Calculated properties

We ran HSE06 + spin-orbit coupling on ordered CdTe0.8Se0.2 (space group P3m1, no. 156) and found that its undoped Seebeck coefficient at 600 K in the density-of-states scattering model is -688 uV/K and its undoped Seebeck coefficient at 900 K in the density-of-states scattering model is -496 uV/K.
We ran r²SCAN + spin-orbit coupling on AgCuIn2Te2Se2 (space group C2) (remark: The undoped crystal's own electrons and holes change the coefficient by 10 μV/K or more up to 10¹⁸ per cm³ at 300 K, up to 10¹⁹ at 600 K and up to 10²⁰ at 900 K, and the second set's often at heavier doping and lower temperature too. Those values, of which some even have their sign reversed, hang on the gap, and on giving electrons and holes the same relaxation time. r2SCAN usually makes a gap too narrow. HSE06 gives these bands a gap of 0.65 eV) and found that its undoped Seebeck coefficient at room temperature in the density-of-states scattering model is -205 uV/K, its undoped Seebeck coefficient at 600 K in the density-of-states scattering model is -103 uV/K and its undoped Seebeck coefficient at 900 K in the density-of-states scattering model is -73 uV/K.
When Cd2HgSe2S (space group Cmc2_1, no. 36) is calculated with r²SCAN + spin-orbit coupling (remark: The undoped crystal's own electrons and holes change the coefficient by 10 μV/K or more up to 10¹⁸ per cm³ at 600 K and up to 10¹⁹ at 900 K, and the second set's often at heavier doping and lower temperature too. Those values, of which some even have their sign reversed, hang on the gap, and on giving electrons and holes the same relaxation time. r2SCAN usually makes a gap too narrow. HSE06 gives these bands a gap of 1.11 eV), the undoped Seebeck coefficient at 600 K in the density-of-states scattering model is -511 uV/K and the undoped Seebeck coefficient at 900 K in the density-of-states scattering model is -328 uV/K.
When Ta2La2SrN6 (space group I4/mmm, no. 139) is calculated with r²SCAN + spin-orbit coupling (remark: The undoped crystal's own electrons and holes change the coefficient by 10 μV/K or more up to 10¹⁹ per cm³ at 600 K and up to 10²⁰ at 900 K, and the second set's often at heavier doping and lower temperature too. Those values, of which some even have their sign reversed, hang on the gap, and on giving electrons and holes the same relaxation time. r2SCAN usually makes a gap too narrow. HSE06 gives these bands a gap of 0.84 eV), the undoped Seebeck coefficient at room temperature in the density-of-states scattering model is -486 uV/K, the undoped Seebeck coefficient at 600 K in the density-of-states scattering model is -188 uV/K and the undoped Seebeck coefficient at 900 K in the density-of-states scattering model is -123 uV/K.
When ZrCuSiAs-type ZnLaAsO is calculated with r²SCAN + spin-orbit coupling (remark: The undoped crystal's own electrons and holes change the coefficient by 10 μV/K or more up to 10¹⁸ per cm³ at 900 K, and the second set's often at heavier doping and lower temperature too. Those values hang on the gap, and on giving electrons and holes the same relaxation time. r2SCAN usually makes a gap too narrow. HSE06 gives these bands a gap of 1.21 eV), the undoped Seebeck coefficient at 600 K in the density-of-states scattering model is -591 uV/K and the undoped Seebeck coefficient at 900 K in the density-of-states scattering model is -426 uV/K.
We ran r²SCAN + spin-orbit coupling on ordered Sc2Se2.5S0.5 (space group C2/m, no. 12) (remark: The undoped crystal's own electrons and holes change the coefficient by 10 μV/K or more up to 10²⁰ per cm³ at 300 K, up to 10²⁰ at 600 K and up to 10²¹ at 900 K, and the second set's often at heavier doping and lower temperature too. Those values, of which some even have their sign reversed, hang on the overlap, and on giving electrons and holes the same relaxation time. r2SCAN can close a real gap. HSE06 gives these bands a gap of 0.40 eV) and found that its undoped Seebeck coefficient at room temperature in the density-of-states scattering model is -47 uV/K, its undoped Seebeck coefficient at 600 K in the density-of-states scattering model is -79 uV/K and its undoped Seebeck coefficient at 900 K in the density-of-states scattering model is -92 uV/K.
When Ca6Ge2NF (space group Fm-3m, no. 225) is calculated with HSE06 + spin-orbit coupling, the undoped Seebeck coefficient at room temperature in the density-of-states scattering model is 34 uV/K, the undoped Seebeck coefficient at 600 K in the density-of-states scattering model is -20 uV/K and the undoped Seebeck coefficient at 900 K in the density-of-states scattering model is -35 uV/K.
We ran r²SCAN + spin-orbit coupling on BiLa3Te3 (space group R-3, no. 148) (remark: The undoped crystal's own electrons and holes change the coefficient by 10 μV/K or more up to 10¹⁹ per cm³ at 600 K and up to 10²⁰ at 900 K, and the second set's often at heavier doping and lower temperature too. Those values, of which some even have their sign reversed, hang on the gap, and on giving electrons and holes the same relaxation time. r2SCAN usually makes a gap too narrow. HSE06 gives these bands a gap of 0.49 eV) and found that its undoped Seebeck coefficient at room temperature in the density-of-states scattering model is -270 uV/K, its undoped Seebeck coefficient at 600 K in the density-of-states scattering model is -159 uV/K and its undoped Seebeck coefficient at 900 K in the density-of-states scattering model is -116 uV/K.
We ran HSE06 + spin-orbit coupling on monoclinic As2Se3 (space group P21/c) and found that its undoped Seebeck coefficient at 900 K in the density-of-states scattering model is 273 uV/K.
We ran r²SCAN + spin-orbit coupling on Al2ScCON (space group R-3m, no. 166) (remark: The undoped crystal's own electrons and holes change the coefficient by 10 μV/K or more up to 10¹⁹ per cm³ at 600 K and up to 10²⁰ at 900 K, and the second set's often at heavier doping and lower temperature too. Those values hang on the gap, and on giving electrons and holes the same relaxation time. r2SCAN usually makes a gap too narrow. HSE06 gives these bands a gap of 1.08 eV) and found that its undoped Seebeck coefficient at room temperature in the density-of-states scattering model is 682 uV/K, its undoped Seebeck coefficient at 600 K in the density-of-states scattering model is 413 uV/K and its undoped Seebeck coefficient at 900 K in the density-of-states scattering model is 302 uV/K.
We ran HSE06 + spin-orbit coupling on ZrSe5 (space group Cmcm) and found that its undoped Seebeck coefficient at room temperature in the density-of-states scattering model is 16 uV/K, its undoped Seebeck coefficient at 600 K in the density-of-states scattering model is 33 uV/K and its undoped Seebeck coefficient at 900 K in the density-of-states scattering model is 37 uV/K.
We ran r²SCAN + spin-orbit coupling on CaZnGe (space group P-6m2) (remark: The undoped crystal's own electrons and holes change the coefficient by 10 μV/K or more up to 10²¹ per cm³ at 300 K, up to 10²¹ at 600 K and up to 10²¹ at 900 K, and the second set's often at heavier doping and lower temperature too. Those values, of which some even have their sign reversed, hang on the overlap, and on giving electrons and holes the same relaxation time. r2SCAN can close a real gap. HSE06 gives these bands no gap) and found that its undoped Seebeck coefficient at room temperature in the density-of-states scattering model is 30 uV/K, its undoped Seebeck coefficient at 600 K in the density-of-states scattering model is 66 uV/K and its undoped Seebeck coefficient at 900 K in the density-of-states scattering model is 62 uV/K.
We ran r²SCAN + spin-orbit coupling on ScInTe3 (space group Cmc21) (remark: The undoped crystal's own electrons and holes change the coefficient by 10 μV/K or more up to 10¹⁸ per cm³ at 600 K and up to 10¹⁹ at 900 K, and the second set's often at heavier doping and lower temperature too. Those values hang on the gap, and on giving electrons and holes the same relaxation time. r2SCAN usually makes a gap too narrow. HSE06 gives these bands a gap of 0.86 eV) and found that its undoped Seebeck coefficient at room temperature in the density-of-states scattering model is 730 uV/K, its undoped Seebeck coefficient at 600 K in the density-of-states scattering model is 342 uV/K and its undoped Seebeck coefficient at 900 K in the density-of-states scattering model is 222 uV/K.
We ran HSE06 + spin-orbit coupling on PdBr2 (space group C2/c) and found that its undoped Seebeck coefficient at 900 K in the density-of-states scattering model is -652 uV/K.
When CdAg4Si2S7 (space group Cc, no. 9) is calculated with r²SCAN + spin-orbit coupling, the undoped Seebeck coefficient at 900 K in the density-of-states scattering model is -939 uV/K.
When perovskite BiSrO3 is calculated with r²SCAN + spin-orbit coupling (remark: The undoped crystal's own electrons and holes change the coefficient by 10 μV/K or more up to 10¹⁸ per cm³ at 600 K and up to 10¹⁹ at 900 K, and the second set's often at heavier doping and lower temperature too. Those values, of which some even have their sign reversed, hang on the gap, and on giving electrons and holes the same relaxation time. r2SCAN usually makes a gap too narrow. HSE06 gives these bands a gap of 1.06 eV), the undoped Seebeck coefficient at 600 K in the density-of-states scattering model is -499 uV/K and the undoped Seebeck coefficient at 900 K in the density-of-states scattering model is -332 uV/K.